First-principles data

According to revTPSS, Pd3Ni3GeSi2 in No. 174 has a unit cell volume of 113.1 Å³, a number of formula units Z of 1 and a volume per atom of 12.56 Å³. At the PET-OMat-S (machine-learned potential) level, MgMoN2 in P63/mmc shows a cell volume V (8 atoms) of 78.46 Å³. According to r²SCAN, Ti4VGa3 in No. 140 (remark: doubtful) has a conventional cell volume (32 atoms) of 504.2 Å³. According to PET-OMat-S (machine-learned potential), C15 SrPd2 has a volume of the conventional unit cell (Z = 8) of 499.8 Å³ and a volume per atom of 20.82 Å³.